Computed values

FeRh₆Pt (space group P4/mmm, tetragonal) by r2SCAN → bulk modulus 262 GPa
NiPt₃(102) (space group P4/mmm, tetragonal), outermost layer Pt, subsurface NiPt by r2SCAN → surface energy 1.78 J/m²
FeOCl-type TiNI, Te on the I site, in equilibrium with the host's decomposition products by r2SCAN+rVV10 with HSE06 band edges (remark: further charges may be stable) → formation energy with Fermi level at valence band top (charge +1) 1.28 eV, formation energy with Fermi level at valence band top (charge 0) 1.72 eV, formation energy with Fermi level at valence band top (charge -1) 2.09 eV
Ti9ZnAl2 (space group P4/mmm) by r2SCAN → quadrupole coupling size (Al) 0.788 MHz, highest NQR line (Al) 0.236 MHz
Fm3̄m PtSn₂(110) on a Cmcm ZrSi₂(010) substrate by r2SCAN+rVV10 → work of separation 2.23 J/m², shortest distance across 2.73 Å, contact potential 1.15 eV
IrV3O9 (space group C2/c) by r2SCAN+U shifted to the HSE06 gap → computed onset above band gap 0.11 eV, onset of direct absorption at 10 per μm 1.97 eV, direct absorption at 589 nm 8.6 per μm, efficiency of an ideal solar cell 0.5 μm thick by direct absorption 25.9 %
Sc₂Ni₂Si (space group Immm, orthorhombic), -1.5% equibiaxial strain in (001) by HSE06 → computed band gap 0.00 eV
GaAl7P8 (space group P3m1) by PBEsol → formation energy -0.55 eV per atom